DFT results

Fe12Pt2SiGe [No. 139] by MACE-MPA-0 (machine-learned potential) => unit-cell volume (32 atoms) 396.7 Å³, volume per atom 12.40 Å³
C4H10N2O4 [P212121] by PET-MAD-S 1.6+D3(BJ) (machine-learned potential) => unit cell volume (80 atoms) 620.1 Å³, volume per atom 7.752 Å³